Simulation summary

With HSE12s, we obtain for CoRhNiAg (Cmm2) an electronic DOS in a window of about ±0.2 eV centered on the Fermi energy of 0.430 states/eV per atom, a spin polarization near the Fermi level of -36.40 % and a maximum site-projected spin moment of 2.104 μ_B.